AgZn2InTe4 (space group I-42m) was studied in a thermal average over PBEsol's bands (fitted to HSE06's, with spin-orbit coupling), where its hole transport effective mass m*_σ from HSE06 bands equals 0.497 m_e.

SrZnOTe (space group R3m) (carriers: holes) was studied in a thermal average over PBEsol's bands (fitted to HSE06's, with spin-orbit coupling), where its hole transport effective mass m*_σ from HSE06 bands equals 0.343 m_e.

BeGeP2 (space group I-42d) was studied in a thermal average over PBEsol's bands (fitted to HSE06's, with spin-orbit coupling), where its hole transport effective mass m*_σ from HSE06 bands equals 0.434 m_e.